Task: estimate the r²SCAN+rVV10 result for Cmcm Fe3Al2Si4(010) on P21/c As2S3(010) (remark: this method failed a lab check: work of separation).
Answer: ideal work of separation 1.68 J m-2

Task: estimate the r²SCAN+U result for Sr2Mn(OH)6 (space group P21/c).
Answer: distance to the convex hull 0.0 meV/atom and calculated density 3.72 g/cc

Q: What does HSE06 give for a random solid solution of ZrGe0.65Si0.35O4 (space group #88)?
A: The computed band gap is 5.85 eV.

Q: What does r²SCAN give for the (101) surface of Sc6Co2Al (space group Immm)?
A: The γ_surf is 1.46 J m-2.

Q: What does PBEsol give for Ru9Rh (space group #187)?
A: The atomic volume is 13.3 Å³/atom.

Task: estimate the HSE06 result for MgScIrRh (space group #216).
Answer: computed band gap 0.00 eV

Task: estimate the r²SCAN and r²SCAN+rVV10 result for ordered InAs0.25P0.75 (space group #38).
Answer: largest component of the Pockels tensor 3.09 pm/V, max. electro-optic FOM (n³r) 101 pm/V and maximum electro-optic figure of merit n³r/ε (ε along the field) 7.70 pm/V

Q: What does r²SCAN+rVV10 give for KCdPuTe3 (space group #63)?
A: The electron band mass is 4.50 mₑ.

Q: What does r²SCAN give for a complex of a vacant zirconium site and hydrogen in an interstitial position in monoclinic ZrO2 (space group #14) (remark: the host may rearrange around v_Zr–H_i(+1); the host may rearrange around v_Zr(0); v_Zr can rearrange into a lower defect)?
A: The E_bind (positive if bound) for (Va_Zr-H_i)^• formed from Va_Zr^× + H_i^• is 1.06 eV.

Task: estimate the r²SCAN result for Zn3Mo2N4 (space group #156).
Answer: atomic volume 11.0 Å³/atom

Task: estimate the r²SCAN result for NaEuAs2O7 (space group #5).
Answer: net magnetic moment μ 0.55 μ_B/atom

Task: estimate the PBEsol result for ordered Cs0.5K0.25Rb0.25AuSe (space group #44) (+2% uniaxial strain along [100]) (remark: without LO-TO splitting).
Answer: highest Γ-point phonon frequency 236 1/cm

Q: What does G0W0+BSE give for Sr3Sb2O8 (space group #166) (+2% biaxial strain in the (0001) plane, other dimensions held)?
A: The E_b (lowest direct exciton) is 0.969 eV, the optical gap (lowest bright exciton) is 4.370 eV and the index of refraction at 589 nm (excitons included) is 1.848.

Q: What does r²SCAN+rVV10 give for VS4At (space group #2)?
A: The plasma frequency is 0.83 eV, the Fermi velocity v_F (rms) is 1.79 ×10⁵ m/s, the λ × ρ_0 is 173 ×10⁻¹⁶ Ω m², the ω_p,min is 0.14 eV, the maximum Drude plasma frequency is 1.37 eV and the ρλ product along the best axis is 72.1 ×10⁻¹⁶ Ω m².

Task: estimate the PBEsol result for Co4Ni2Al9 (space group #146).
Answer: density of states within about 0.4 eV of the Fermi energy 0.625 states/eV per atom and excess enthalpy over a mechanical mixture of P-3m1 Co2Al3 and P-3m1 Ni2Al3 -2.772 meV/atom

Q: What does r²SCAN+rVV10 give for the NbB (010) (CrB structure)/Cu3Au (111) interface?
A: The ideal work of separation is 3.56 J m-2, the W_ad (capped at 2γ_metal) is 3.26 J m-2, the θ_c is 0 degrees and the interfacial spacing d is 2.21 Å.

Task: estimate the r²SCAN result for Nb5Ru6Al (space group #71).
Answer: imaginary part of the interband dielectric function at 0.5 eV 63, imaginary part of the interband dielectric function at 0.75 eV 43, imaginary part of the interband dielectric function at 1 eV 33, imaginary part of the interband dielectric function at 1.25 eV 32, imaginary part of the interband dielectric function at 1.5 eV 31 and imaginary part of the interband dielectric function at 2 eV 33

Q: What does r²SCAN with HSE06 band edges give for K2LiAlP2 (space group #72)?
A: The p-type pinning level above the valence band edge is 0.00 eV and the n-type doping limit (E_CBM − E_F) is 0.40 eV.

Task: estimate the r²SCAN with HSE06 band edges result for a vacant silicon site in paracelsian-type SrGa2Si2O8 (site 4e at 0.45 0.7 0.06).
Answer: zero-phonon transition energy for electron capture by the q = 0 defect 3.01 eV and d_FC (electron capture, initial charge state 0) 3.35 eV

Q: What does r²SCAN give for a (210)-oriented surface of NaPF6 (space group #225)?
A: The γ_surf is 0.20 J m-2.

Task: estimate the HSE06 result for HgSn6 (space group Cmcm).
Answer: computed minimum direct band gap 0.39 eV

Q: What does HSE06 give for NdSiBr (space group #164)?
A: The formation energy per atom is -1.39 eV atom⁻¹.

Q: What does r²SCAN give for WFe2 (space group P63/mmc)?
A: The number of 5d electrons per tungsten atom in filled states is 5.1, the normalized first moment of the occupied W 5d projected density of states about E_F is -2.66 eV, the number of 3d electrons per iron atom in filled states is 6.7 and the normalized first moment of the occupied Fe 3d projected density of states about E_F is -2.85 eV.

Task: estimate the r²SCAN result for SnZn4Se5 (space group #44) (+1% biaxial strain in the (001) plane, other dimensions held).
Answer: wavenumber of the lowest-lying optical phonon at the Brillouin zone centre (negative if imaginary) 27.68 1/cm, one-third of the trace of the high-frequency dielectric tensor 7.356 and mean long-wavelength refractive index 2.712

Task: estimate the r²SCAN result for LaAgIn2 (space group #139).
Answer: reflectivity at 450 nm 58 %, reflectivity at 550 nm 67 %, reflectivity at 633 nm 68 % and reflectivity at 650 nm 69 %

Task: estimate the r²SCAN+rVV10 result for BaScGe (space group #129).
Answer: formation energy per atom -0.72 eV atom⁻¹

Q: What does a dielectric-dependent hybrid + spin-orbit coupling give for the β-Al0.5Ga1.5O3/β-Al1.5Ga0.5O3 heterojunction (substrate: β-AlGaO3(001)) (remark: this method failed a lab check: barrier for holes)?
A: The VBO (first layer − the second layer) is 0.260 eV.

Q: What does HSE06 give for GeSiTe3 (space group #162)?
A: The net magnetic moment μ is 0.00 μ_B/atom.

Task: estimate the r²SCAN+rVV10 with HSE06 band edges result for hydrogen in an interstitial position in Sb2S3 (space group #2) (remark: further charges may be stable).
Answer: (+/-) level relative to the valence band maximum 1.51 eV and (+/-) level's depth below the conduction band minimum 0.93 eV

Task: estimate the SevenNet-l3i5 (machine-learned potential) result for Mn3AlB4 (space group #47) (remark: doubtful: it relaxed to a cell whose proportions differ from the given one's by over 8%).
Answer: wavenumber of the lowest-lying optical phonon at the Brillouin zone centre (negative if imaginary) 106.0 1/cm

Task: estimate the r²SCAN+rVV10 with HSE06 band edges result for a vacant calcium site in SrCa8As6 (space group #148) (site 6c at 0 0 0.33, in the growth that favours it most).
Answer: E_f(q = 0, E_F = E_VBM) 2.84 eV, E_f(q = -1, E_F = E_VBM) 2.88 eV and E_f(q = -2, E_F = E_VBM) 3.04 eV

Task: estimate the PBEsol result for LiMgLaPd2 (space group #119) (-0.8% uniaxial strain along [100]).
Answer: wavenumber of the lowest-lying optical phonon at the Brillouin zone centre (negative if imaginary) 81.25 1/cm